Simulation summary

* ZrNb2N (space group P4/nmm): r²SCAN, harmonic high-to-low edge ratio of the lowest-lying vibrational band gap at the r2SCAN level (1 if no gap opens) 1.78, zero-point energy (ZPE) calculated with r2SCAN 46.0 meV/atom, r2SCAN phonon entropy S_ph(298 K) 104.4 J/(mol K)
* La₄RuRh (space group #15): r2SCAN E_hull 24 meV/atom, atomization energy per atom 5.02 eV atom⁻¹, DOS at the Fermi level 0.85 per eV per atom, unrenormalised electronic heat capacity coefficient 12.00 mJ/(mol K²), ρ_calc 6.76 g/cm³
* Mg4RhPt3 (space group I4/mmm): r2SCAN E_hull 4 meV/atom, atomization energy per atom 4.49 eV atom⁻¹, DOS at the Fermi level 0.18 per eV per atom, unrenormalised electronic heat capacity coefficient 3.44 mJ/(mol K²), ρ_calc 10.76 g/cm³, E_form (SOC) -0.795 eV atom⁻¹
* Mg₄Ni₇Ge₆ (space group #229): r2SCAN E_hull 0.0 meV/atom, atomization energy per atom 4.04 eV atom⁻¹, DOS at the Fermi level 0.28 per eV per atom, unrenormalised electronic heat capacity coefficient 11.2 mJ/(mol K²), ρ_calc 6.66 g/cm³
* amorphous Ta₀.₇₂Hf₀.₁₅Zr₀.₁₃O₂.₃₆: r²SCAN+rVV10 (remark: a learned potential made the glass) lattice vibrational entropy at room temperature 2.43 k_B per atom, vibrational zero-point energy 70.9 meV/atom
* Fe3Al2 (space group Fdd2): PBEsol+DMFT electronic heat capacity coefficient 61.50 mJ/(mol K²)
* CuC₂O₂N₂H₁₀Cl₂ (space group #2): r²SCAN+rVV10 lattice vibrational entropy at 50 K 27 J/(mol K), lattice vibrational entropy at 100 K 82 J/(mol K), lattice vibrational entropy at 200 K 182 J/(mol K), lattice vibrational entropy at 298 K 258 J/(mol K), lattice vibrational entropy at 600 K 435 J/(mol K), lattice vibrational entropy at 1000 K 604 J/(mol K)
* CoNiSn₄ (space group #166): PBEsol+DMFT electronic heat capacity coefficient 7.218 mJ/(mol K²)
* Te2Se (space group P63mc): r²SCAN+rVV10 constant-volume heat capacity at 50 K 41.7 J/(mol K), constant-volume heat capacity at 100 K 62.7 J/(mol K), constant-volume heat capacity at 200 K 71.4 J/(mol K), constant-volume heat capacity at 298 K 73.2 J/(mol K), constant-volume heat capacity at 600 K 74.4 J/(mol K), constant-volume heat capacity at 1000 K 74.7 J/(mol K)
* CoNi₅Ga₂ (space group #139): PBEsol+DMFT electronic heat capacity coefficient 74.088 mJ/(mol K²)
* Sr₂IrO₃ (space group #71): r2SCAN E_hull 97 meV/atom, atomization energy per atom 5.40 eV atom⁻¹, DOS at the Fermi level 0.25 per eV per atom, unrenormalised electronic heat capacity coefficient 3.48 mJ/(mol K²), ρ_calc 7.59 g/cm³, E_form (SOC) -2.196 eV atom⁻¹
* Cu₆AuSi₂ (space group #12): r2SCAN E_hull 72 meV/atom, atomization energy per atom 4.01 eV atom⁻¹, DOS at the Fermi level 0.25 per eV per atom, unrenormalised electronic heat capacity coefficient 5.22 mJ/(mol K²), ρ_calc 9.01 g/cm³, E_form (SOC) -0.001 eV atom⁻¹
* V₂B (space group #140): PBEsol+DMFT electronic heat capacity coefficient 5.358 mJ/(mol K²)
* W₂VS₅Te (space group #156), on the lattice of W2ZrS5Te: PBEsol+DMFT electronic heat capacity coefficient 15.660 mJ/(mol K²)
* Rh₂MnGa (space group #123): r2SCAN E_hull 24 meV/atom, atomization energy per atom 4.89 eV atom⁻¹, DOS at the Fermi level 0.38 per eV per atom, unrenormalised electronic heat capacity coefficient 3.60 mJ/(mol K²), ρ_calc 10.01 g/cm³
* ZrNiRhZn (space group #216): r2SCAN E_hull 79 meV/atom, atomization energy per atom 4.88 eV atom⁻¹, DOS at the Fermi level 0.70 per eV per atom, unrenormalised electronic heat capacity coefficient 6.60 mJ/(mol K²), ρ_calc 8.97 g/cm³
* Mg₃Rh₂AgIn₃ (space group #189): r2SCAN E_hull 82 meV/atom, atomization energy per atom 3.22 eV atom⁻¹, DOS at the Fermi level 0.40 per eV per atom, unrenormalised electronic heat capacity coefficient 8.37 mJ/(mol K²), ρ_calc 7.45 g/cm³
* CuAl co-doped with Pt (2 of 10 Cu sites) and Bi (2 of 10 Al sites): r2SCAN (remark: it fails the test of stability) volume change on formation from the elements -3.40 %, enthalpy of formation -0.239 eV/atom, reaction energy for formation from competing phases 0.19 eV/atom
* Ba₃EuF₁₀ (space group #2): r2SCAN E_hull 12 meV/atom, atomization energy per atom 5.06 eV atom⁻¹, DOS at the Fermi level 0.35 per eV per atom, unrenormalised electronic heat capacity coefficient 11.6 mJ/(mol K²), ρ_calc 5.39 g/cm³
* Mo2As2P (space group Amm2): PBEsol+DMFT electronic heat capacity coefficient 3.560 mJ/(mol K²)
* Ni₂AuSn₄ (space group #166), +3.6% biaxial strain in the (11-20) plane: PBEsol+DMFT electronic heat capacity coefficient 7.567 mJ/(mol K²)
* U₃NbSb₅ (space group #193): r²SCAN+rVV10 E_hull 0.0 meV/atom, atomization energy per atom 4.89 eV atom⁻¹, DOS at the Fermi level 0.60 per eV per atom, unrenormalised electronic heat capacity coefficient 12.78 mJ/(mol K²), ρ_calc 10.37 g/cm³, E_form (SOC) -0.583 eV atom⁻¹
* Sr₂PtScO₆ (space group #12): r2SCAN E_hull 0.0 meV/atom, atomization energy per atom 5.55 eV atom⁻¹, DOS at the Fermi level 0.38 per eV per atom, unrenormalised electronic heat capacity coefficient 8.9 mJ/(mol K²), ρ_calc 6.65 g/cm³, E_form (SOC) -2.539 eV atom⁻¹
* marcasite-type nickel diantimonide (NiSb2): r2SCAN lattice vibrational entropy at 50 K 11.7 J/(mol K), lattice vibrational entropy at 100 K 37.8 J/(mol K), lattice vibrational entropy at 200 K 79.8 J/(mol K), lattice vibrational entropy at 298 K 107.4 J/(mol K), lattice vibrational entropy at 600 K 158.4 J/(mol K), lattice vibrational entropy at 1000 K 196.5 J/(mol K)
* Ba₄PuNb₃O₁₂ (space group #229): r²SCAN+U E_hull 47 meV/atom, DOS at the Fermi level 0.14 per eV per atom, unrenormalised electronic heat capacity coefficient 6.6 mJ/(mol K²), ρ_calc 7.07 g/cm³, N(E_F) including spin-orbit coupling 0.14 per eV per atom
* Zr₆Zn₂₃Si (space group #225): r2SCAN E_hull 0.0 meV/atom, atomization energy per atom 2.76 eV atom⁻¹, DOS at the Fermi level 0.24 per eV per atom, unrenormalised electronic heat capacity coefficient 17.1 mJ/(mol K²), ρ_calc 7.47 g/cm³
* ScNi₆Sn₆ (space group #191): r2SCAN E_hull 69 meV/atom, atomization energy per atom 4.21 eV atom⁻¹, DOS at the Fermi level 0.41 per eV per atom, unrenormalised electronic heat capacity coefficient 12.7 mJ/(mol K²), ρ_calc 8.74 g/cm³, E_form (SOC) -0.242 eV atom⁻¹
* Sc₃Ru₂PdSn₃ (space group #189): r2SCAN E_hull 75 meV/atom, atomization energy per atom 4.94 eV atom⁻¹, DOS at the Fermi level 0.73 per eV per atom, unrenormalised electronic heat capacity coefficient 15.48 mJ/(mol K²), ρ_calc 7.84 g/cm³, E_form (SOC) -0.655 eV atom⁻¹
* ScTiCu₄Ga₂ (space group #123): r2SCAN E_hull 10 meV/atom, atomization energy per atom 4.09 eV atom⁻¹, DOS at the Fermi level 0.25 per eV per atom, unrenormalised electronic heat capacity coefficient 4.72 mJ/(mol K²), ρ_calc 7.32 g/cm³
* Sr₂Pd₄In₃Ge (space group #115): r2SCAN E_hull 67 meV/atom, atomization energy per atom 3.76 eV atom⁻¹, DOS at the Fermi level 0.47 per eV per atom, unrenormalised electronic heat capacity coefficient 11.1 mJ/(mol K²), ρ_calc 7.46 g/cm³
* D022 VPd₃, +2% biaxial strain in the (001) plane, other dimensions held: PBEsol+DMFT electronic heat capacity coefficient 19.064 mJ/(mol K²)
* Mg36Ir17Ag (space group P4/mmm), temperature: 300: self-consistent phonons (a learned potential corrected by r²SCAN, on DFT's structure as the potential relaxed it when warm) S_vib (300 K, SCPH, r2SCAN-corrected MLIP) 1593 J/(mol K), anharmonicity score at room temperature for classical nuclei from SCPH with an r²SCAN-corrected ML potential 0.19